formula, symmetry, theory, V_zz(Ag) [×10²¹ V/m²], EFG asymmetry (Ag)
Tl₃AgCr₄O₁₄, #15, r²SCAN, -3.15, 0.33